Computed values

When CsRbCu2Hf2N4 in I-42m is calculated with PET-OMAD-S (machine-learned potential), the volume of the unit cell (20 atoms) is 369.2 Å³.
When HfFeGe2 in Pbam is calculated with r²SCAN, the volume of the unit cell (48 atoms) is 745.4 Å³ and the volume per atom is 15.53 Å³.
When Co3RhSi2 in P-3m1 is calculated with r²SCAN, the volume of the unit cell is 68.46 Å³, the number of formula units Z is 1 and the volume per atom is 11.41 Å³.
We ran PBE on rock-salt InN and found that its volume of the unit cell is 103.7 Å³ and its number of formula units Z is 4.
When Ag2HgIrF8 in P2/m is calculated with r²SCAN, the volume of the unit cell is 183.7 Å³ and the number of atoms in the cell is 12.
When Cu2TiN2 in P-3m1 is calculated with PET-MAD-S 1.6 (machine-learned potential), the volume of the unit cell (5 atoms) is 50.39 Å³ and the volume per atom is 10.08 Å³.
We ran BLYP on antifluorite Be2B and found that its volume of the unit cell is 96.48 Å³, its number of atoms in the cell is 12 and its volume per atom is 8.040 Å³.
When Cs2TaOBrCl4 in I4mm is calculated with PBEsol, the volume of the unit cell is 548.0 Å³ and the number of atoms in the cell is 18.
When Ca4Se3Te in I4/mmm is calculated with r²SCAN, the volume of the unit cell is 444.5 Å³ and the number of formula units Z is 2.
When Ga2Al3As5 in I-4m2 is calculated with PBE, the volume of the unit cell is 472.6 Å³ and the number of formula units Z is 2.
We ran r²SCAN on Y4GaGe2 in I-42d and found that its volume of the unit cell is 697.5 Å³ and its number of formula units Z is 4.
When Al2GaP2As in Imm2 is calculated with PET-OMat-S (machine-learned potential), the volume of the unit cell is 260.7 Å³ and the number of formula units Z is 2.
When CuAg2 in Fmmm is calculated with EAM (force field) (remark: doubtful: the cells may differ in a second way, such as a distortion that only some of them made, so their differences needn't come from the stated change), the volume of the unit cell (Z = 4) is 188.1 Å³.
We ran MACE-MPA-0 (machine-learned potential) on HfTiCu in P4/nmm and found that its volume of the unit cell (Z = 2) is 103.1 Å³.
We ran r²SCAN on Si2O3F2 in I213 and found that its volume of the unit cell (Z = 4) is 626.9 Å³.
We ran r2SCAN+U on RbTl2MoF6 in P21/c and found that its volume of the unit cell is 392.4 Å³, its number of formula units Z is 2 and its volume per atom is 19.62 Å³.
We ran r2SCAN+U+rVV10 on Tl2CrCl3F in Cmmm and found that its volume of the unit cell is 322.0 Å³ and its number of atoms in the cell is 14.
When Hf2MoAs6 in C222 is calculated with mBEEF, the volume of the unit cell (18 atoms) is 300.5 Å³ and the volume per atom is 16.69 Å³.
When BaSrTiSnO6 in I-4 is calculated with rigid-ion Morse (force field) (remark: doubtful), the volume of the unit cell (20 atoms) is 261.6 Å³ and the volume per atom is 13.08 Å³.
When Li2Sr2PBi in P-6m2 is calculated with PET-OMat-S (machine-learned potential), the volume of the unit cell is 156.7 Å³ and the number of atoms in the cell is 6.
We ran HSE06 on RbMgP in P4/nmm and found that its volume of the unit cell is 160.8 Å³ and its number of atoms in the cell is 6.
When Cd2TeSe in P-4m2 is calculated with PBE, the volume of the unit cell is 130.5 Å³ and the number of formula units Z is 1.
We ran r²SCAN on Ta4V3W in P4/mmm and found that its volume of the unit cell is 128.5 Å³ and its number of atoms in the cell is 8.
We ran r2SCAN+rVV10 on Na3Bi4Sb in P4/mmm and found that its volume of the unit cell (8 atoms) is 232.2 Å³.